{"compound": "BiNiV₂O₈", "space_group": "P-3m1", "method": "r2SCAN+U", "shear modulus [GPa]": 33.7, "Young's modulus [GPa]": 90.9, "Poisson ratio": 0.35, "density [g/cm³]": 4.99, "hydrostatic bulk modulus [GPa]": 100, "universal anisotropy index": 0.44}
{"compound": "Y₄S₃", "space_group": "C2/m", "method": "r²SCAN", "shear modulus [GPa]": 44.5, "Young's modulus [GPa]": 113, "Poisson ratio": 0.27, "density [g/cm³]": 4.59, "hydrostatic bulk modulus [GPa]": 81.7, "universal anisotropy index": 0.34}
{"compound": "Sr5Pt2Zn5", "space_group": "C2/m", "method": "r²SCAN", "shear modulus [GPa]": 17, "Young's modulus [GPa]": 44}
{"compound": "Pd₃Zn₁₀", "space_group": "Cm", "method": "r²SCAN", "shear modulus [GPa]": 54, "Young's modulus [GPa]": 141}
{"compound": "Ni₂PdCuN", "space_group": "P4/mmm", "method": "r²SCAN", "shear modulus [GPa]": 70.3, "Young's modulus [GPa]": 190, "Poisson ratio": 0.35, "density [g/cm³]": 9.20, "hydrostatic bulk modulus [GPa]": 208, "universal anisotropy index": 0.17}
{"compound": "ScRh₆Ge₄", "space_group": "P-6m2", "method": "r²SCAN", "shear modulus [GPa]": 75.4, "Young's modulus [GPa]": 201, "Poisson ratio": 0.33, "density [g/cm³]": 9.55, "hydrostatic bulk modulus [GPa]": 201, "universal anisotropy index": 0.18}
{"compound": "RbNbTeO₆", "space_group": "Imma", "method": "r²SCAN", "shear modulus [GPa]": 90.0, "Young's modulus [GPa]": 217, "Poisson ratio": 0.21, "density [g/cm³]": 4.89, "hydrostatic bulk modulus [GPa]": 124, "universal anisotropy index": 0.08}
{"compound": "Zr₂CrFe₃", "space_group": "Amm2", "method": "r²SCAN", "shear modulus [GPa]": 73, "Young's modulus [GPa]": 181}
{"compound": "CaPt₃Si₂", "space_group": "C2/m", "method": "r²SCAN", "shear modulus [GPa]": 51.2, "Young's modulus [GPa]": 137, "Poisson ratio": 0.34, "density [g/cm³]": 10.8, "hydrostatic bulk modulus [GPa]": 141, "universal anisotropy index": 0.67}
{"compound": "TiFeSi", "space_group": "P-62m", "method": "r²SCAN", "shear modulus [GPa]": 100, "Young's modulus [GPa]": 249}
{"compound": "RbLi2F3", "space_group": "I4/mmm", "method": "r²SCAN", "shear modulus [GPa]": 23.4, "Young's modulus [GPa]": 61.1, "Poisson ratio": 0.31, "density [g/cm³]": 3.57, "hydrostatic bulk modulus [GPa]": 51.4, "universal anisotropy index": 7.0}
{"compound": "Hg₂CdTeSe₂", "space_group": "Cmc2₁", "method": "r2SCAN+rVV10", "shear modulus [GPa]": 13, "Young's modulus [GPa]": 35}
{"compound": "MgSi5C5", "space_group": "P3m1", "method": "r²SCAN", "shear modulus [GPa]": 170, "Young's modulus [GPa]": 396}
{"compound": "Mn₅Ru", "space_group": "Cmmm", "method": "r²SCAN", "shear modulus [GPa]": 50.3, "Young's modulus [GPa]": 130, "Poisson ratio": 0.29, "density [g/cm³]": 7.34, "hydrostatic bulk modulus [GPa]": 105, "universal anisotropy index": 7.9}
{"compound": "Y2ZnO4", "space_group": "C2/m", "method": "r²SCAN", "shear modulus [GPa]": 59.4, "Young's modulus [GPa]": 155, "Poisson ratio": 0.30, "density [g/cm³]": 5.18, "hydrostatic bulk modulus [GPa]": 123, "universal anisotropy index": 0.80}
{"compound": "YNbPd₂Sn₂", "space_group": "Pmn2₁", "method": "r²SCAN", "shear modulus [GPa]": 53.2, "Young's modulus [GPa]": 138, "Poisson ratio": 0.30, "density [g/cm³]": 8.03, "hydrostatic bulk modulus [GPa]": 115, "universal anisotropy index": 0.05}
{"compound": "KSrHgBi", "space_group": "F-43m", "method": "r2SCAN+rVV10", "shear modulus [GPa]": 18.8, "Young's modulus [GPa]": 45.9, "Poisson ratio": 0.22, "density [g/cm³]": 6.65, "hydrostatic bulk modulus [GPa]": 27.1, "universal anisotropy index": 0.02}
{"compound": "Ta₆S", "space_group": "P-1", "method": "r²SCAN", "shear modulus [GPa]": 79.9, "Young's modulus [GPa]": 212, "Poisson ratio": 0.33, "density [g/cm³]": 15.2, "hydrostatic bulk modulus [GPa]": 203, "universal anisotropy index": 0.88, "measured": "Ta6S (phase not stated): density 15.18 g/cm³ (pycnometry)"}
{"compound": "BaGe₃", "space_group": "P6₃/mmc", "method": "r²SCAN", "shear modulus [GPa]": 18.9, "Young's modulus [GPa]": 48.4, "Poisson ratio": 0.28, "density [g/cm³]": 5.66, "hydrostatic bulk modulus [GPa]": 34.3, "universal anisotropy index": 0.30}
{"compound": "KYSiS₄", "space_group": "P2₁", "method": "r²SCAN", "shear modulus [GPa]": 16.4, "Young's modulus [GPa]": 41.1, "Poisson ratio": 0.25, "density [g/cm³]": 2.72, "hydrostatic bulk modulus [GPa]": 25.8, "universal anisotropy index": 1.3}
{"compound": "SrN", "space_group": "C2/m", "method": "r²SCAN", "shear modulus [GPa]": 28, "Young's modulus [GPa]": 70}
{"compound": "MnFe₅Co₆", "space_group": "Immm", "method": "r²SCAN", "shear modulus [GPa]": 124, "Young's modulus [GPa]": 308}
{"compound": "Hf₂PS₂", "space_group": "R-3m", "method": "r2SCAN+rVV10", "shear modulus [GPa]": 33.7, "Young's modulus [GPa]": 83.5, "Poisson ratio": 0.24, "density [g/cm³]": 7.36, "hydrostatic bulk modulus [GPa]": 44.4, "universal anisotropy index": 3.8}
{"compound": "K₃CuP₂S₇", "space_group": "P2₁/c", "method": "r2SCAN+rVV10", "shear modulus [GPa]": 7.2, "Young's modulus [GPa]": 19.6, "Poisson ratio": 0.35, "density [g/cm³]": 2.43, "hydrostatic bulk modulus [GPa]": 21.7, "universal anisotropy index": 6.4}